Computed values

According to DFT (r2SCAN), Nb2NiSi2 (C2/m, No. 12) has a g(EF) of 0.17 per eV per atom.